DFT results

Mg4AgPt3Sb4 (magnesium silver platinum antimonide) in P-43m | hybrid DFT (HSE06) (remark: doubtful: it includes the strain energy of another functional's geometry) | ΔE_mix vs. F-43m MgPtSb and F-43m MgAgSb: 0.924 meV per atom